Calculated properties

1. LaBi₂O₄Cl (space group #123): DFT-PBE density 7.39 g/cm³, cohesive energy 4.89 eV/atom